DFT results

When PtAgCuAl (space group Pmmm) is calculated with DFT-PBE, the unit cell volume is 59.54 Å³ and the number of atoms in the cell is 4.